DFT results

Ca2Zn3O5 (R3m); HSE06; unit-cell volume (hexagonal axes, Z = 3): 421.6 Å³; volume per atom: 14.05 Å³
half-Heusler NbRuSb (F-43m); r2SCAN; unit-cell volume (Z = 4): 233.9 Å³
triclinic CuMoSe4 (P-1); HSE06; volume of the conventional unit cell (Z = 2): 247.8 Å³
monoclinic MgCo3O6 (C2/m); r2SCAN; unit cell volume (Z = 2): 193.6 Å³
tetragonal InBN2 (P-4m2); LAK; unit cell volume: 41.21 Å³; number of atoms in the cell: 4
CsKLi2Sn2S4 (Cm); PET-OMAD-S (machine-learned potential); volume of the unit cell: 537.6 Å³; number of atoms in the cell: 20; volume per atom: 26.88 Å³
C40 CrSi2; PBEsol; volume of the unit cell (Z = 3): 104.9 Å³
Al5N4P (I-4m2); r2SCAN; unit-cell volume (20 atoms): 240.3 Å³
Hf3Rh6Zn2Ga (Immm); PET-MAD-S 1.6 (machine-learned potential); cell volume V: 361.6 Å³; number of atoms in the cell: 24
monoclinic AgCuMgSiTe3Se (Pc); r²SCAN+rVV10; cell volume: 439.7 Å³; number of formula units Z: 2
cubic Ag3Sb (Pm-3m); PW91; cell volume V (Z = 1): 79.93 Å³
Na5ClBr4 (I4/mmm); PBE; volume of the unit cell: 533.1 Å³; number of formula units Z: 2
cubic Hg3Sn (Pm-3m); PBEsol; unit cell volume: 94.72 Å³; number of formula units Z: 1
tetragonal SrPbTi2O6 (I-42m); r2SCAN; unit cell volume: 241.1 Å³; number of formula units Z: 2
Hf3Zr3As3PN2 (Cm); PET-OMAD-S (machine-learned potential); volume of the conventional unit cell (24 atoms): 394.0 Å³
rhombohedral Cu9S5 (R-3m); r2SCAN; unit cell volume (hexagonal axes): 617.8 Å³; number of atoms in the cell: 42
Mg3HgSe4 (Pm); PET-OMat-S+D3(BJ) (machine-learned potential); cell volume V: 213.9 Å³; number of formula units Z: 1
rhombohedral In2Ga5As6Sb (R3m); r2SCAN; cell volume V (hexagonal axes): 1060 Å³; number of formula units Z: 3; volume per atom: 25.24 Å³
Ba3SiSe (Imma); vdW-DF-C09; unit-cell volume: 832.3 Å³; number of atoms in the cell: 20; volume per atom: 41.62 Å³
orthorhombic CdHg3S2Te2 (Cmm2); Stillinger-Weber (force field); volume of the conventional unit cell: 465.2 Å³; number of formula units Z: 2
orthorhombic Cs3AuGe4 (Pmmn); HSE06; conventional cell volume (Z = 2): 598.1 Å³; volume per atom: 37.38 Å³
monoclinic CuAuBi2Te6 (Cm); PBEsol; unit cell volume (Z = 2): 648.9 Å³; volume per atom: 32.44 Å³
tetragonal Ba2Zn4In3Sn (P-4m2); r2SCAN; unit cell volume (10 atoms): 255.4 Å³; volume per atom: 25.54 Å³
tetragonal NaCoNbO4 (P4322); PBE+U; unit cell volume (28 atoms): 351.4 Å³; volume per atom: 12.55 Å³
H6SeSBr2 (R3m); vdW-DF3-opt1 (remark: doubtful: it relaxed to a cell whose proportions differ from the given one's by over 8%); unit cell volume (hexagonal axes): 454.9 Å³; number of atoms in the cell: 30
orthorhombic K2CdGe (Cmcm); r2SCAN; unit cell volume: 537.2 Å³; number of formula units Z: 4
hexagonal Y3NiAl3Si2 (P-62m); r2SCAN; volume of the conventional unit cell: 169.3 Å³; number of formula units Z: 1
Pt; rSCAN; volume of the conventional unit cell: 61.33 Å³; number of atoms in the cell: 4
trigonal HfSn3Te8 (P-3m1); CHGNet 0.3.0+D3(BJ) (machine-learned potential); volume of the unit cell: 360.7 Å³; number of formula units Z: 1
tetragonal CdMoTeO6 (P-421m); r²SCANh; cell volume (18 atoms): 253.6 Å³
monoclinic V2Ni (C2/m); r2SCAN; conventional cell volume: 72.79 Å³; number of formula units Z: 2
rocksalt CdSe; PBE; conventional cell volume (Z = 4): 189.8 Å³